At the r2SCAN level, the (0001) surface of YMgPt (space group P-62m) shows a surface energy per unit area of 1.21 J/m^2.